Calculated properties

r2SCAN+rVV10 run on La2CoPtC (space group P4/mmm) finished: unit cell volume (5 atoms) = 99.91 Å³, volume per atom = 19.98 Å³
optB86b-vdW run on rock-salt NaBr finished: cell volume = 210.2 Å³, number of formula units Z = 4